## trigonal Mg5CaAs4 (space group P-3m1, no. 164)
r2SCAN results
volume of the conventional unit cell: 222.2 Å³
number of formula units Z: 1

## monoclinic AgBa2B2S6 (space group C2/m, no. 12)
PET-OMAD-S (machine-learned potential) results
volume of the conventional unit cell (Z = 2): 490.3 Å³
volume per atom: 22.29 Å³

## tetragonal InNaGeSiAs4 (space group I-4, no. 82)
r²SCAN+rVV10 results
volume of the conventional unit cell: 399.5 Å³
number of formula units Z: 2

## orthorhombic KNa4I5 (space group Immm, no. 71)
PET-OMat-S (machine-learned potential) results
volume of the conventional unit cell (20 atoms): 744.0 Å³

## rhombohedral GaAu2Sr (space group R-3m, no. 166)
HISS results
volume of the conventional unit cell (hexagonal axes, 12 atoms): 288.9 Å³

## rhombohedral KClF2 (space group R-3m, no. 166)
r2SCAN results
volume of the conventional unit cell (hexagonal axes, 12 atoms): 274.3 Å³
volume per atom: 22.86 Å³

## B2 AgSc
r²SCAN+rVV10 results
volume of the conventional unit cell (2 atoms): 39.36 Å³
volume per atom: 19.68 Å³

## orthorhombic OsP4 (osmium tetraphosphide) (space group C2221, no. 20)
TPSS results
volume of the conventional unit cell: 314.7 Å³
number of formula units Z: 4
volume per atom: 15.74 Å³

## monoclinic VTaMn2O6 (space group Pc, no. 7)
r2SCAN results
volume of the conventional unit cell: 220.8 Å³
number of atoms in the cell: 20

## monoclinic Zr2VSe5S (space group Cm, no. 8)
rVV10 results
volume of the conventional unit cell: 429.1 Å³
number of atoms in the cell: 18

## trigonal Co2Mn (space group P-3m1, no. 164)
MEAM (force field) results
volume of the conventional unit cell (Z = 1): 34.05 Å³
volume per atom: 11.35 Å³

## Cu4Rh2Al9 (space group R3)
SOGGA11 results
volume of the conventional unit cell (hexagonal axes, 45 atoms): 703.9 Å³

## hexagonal NbHfN2 (space group P-6m2, no. 187)
MACE-MPA-0 (machine-learned potential) results
volume of the conventional unit cell: 44.47 Å³
number of formula units Z: 1

## orthorhombic Nb2CaSrO6 (space group Pmn21, no. 31)
r2SCAN results
volume of the conventional unit cell (20 atoms): 253.4 Å³

## L12 Ni3Pt (space group Pm-3m, no. 221)
WC results
volume of the conventional unit cell: 46.75 Å³
number of atoms in the cell: 4

## monoclinic Zn4TeSe3 (space group Cm, no. 8)
HSE06 results
volume of the conventional unit cell: 465.0 Å³
number of formula units Z: 2
volume per atom: 29.06 Å³